{"formula": "GaO3Sb", "sg": "R3m", "xc": "WC", "volume of the conventional unit cell (hexagonal axes) [Å³]": 188.1, "number of atoms in the cell": 15, "volume per atom [Å³]": 12.54}